C38-type AlGeMn | r²SCAN | cell volume V (6 atoms) 89.04 Å³ | volume per atom 14.84 Å³